DFT results

According to rev-vdW-DF2, VNi (space group Pm-3m) (remark: another spin order may be lower) has a net moment of 1.15 μB/formula unit.
At the SCAN level, L12 Fe$_3$Ni shows a net moment of 8.64 μB/formula unit.
At the r²SCAN level, Eu3Ta2O8 (space group I41/a) shows a net moment of 21.00 μB/formula unit.
At the r2SCAN+rVV10 level, K2CuGaAs2 (space group P42/m) shows a net moment of 0.00 μB/formula unit.
According to GGA-PBE, NiCo2S4 (space group Fd-3m) has a net moment of 0.00 μB/formula unit.
At the r²SCAN level, Co$_3$Rh (space group Pmm2) shows a net moment of 6.59 μB/formula unit.
According to r2SCAN+rVV10, LiGe$_3$SbTe$_5$ (space group R3m) has a net moment of 0.00 μB/formula unit.
According to GGA-PBEsol, chromium niobate (space group I-4m2) has a net moment of 2.94 μB/formula unit.
At the r2SCAN+rVV10 level, Sb4O5Br2 (space group P21/c) shows a net moment of 0.00 μB/formula unit.
According to r²SCAN, Sr$_3$MnRuO$_7$ (space group I4mm) (remark: the magnetic order is undecided) has a net moment of 0.00 μB/formula unit.
At the r²SCAN level, Ba$_4$Ru$_2$TaNbO$_{12}$ (space group I4/mmm) (remark: another spin order may be lower) shows a net moment of 2.35 μB/formula unit.
According to HSE, In7As3Te6 (space group F222) has a net moment of 0.00 μB/formula unit.
According to r2SCAN+rVV10, Cs2PbNiCl6 (space group Fm-3m) has a net moment of 0.00 μB/formula unit.
At the r²SCAN level, Ag3GeF8 (space group C222) shows a net moment of 1.00 μB/formula unit.
According to r2SCAN+U, PbNiSi2O6 (space group C2/c) has a net moment of 0.00 μB/formula unit.
At the r²SCAN level, AgAlGe (space group Ima2) shows a net moment of 0.00 μB/formula unit.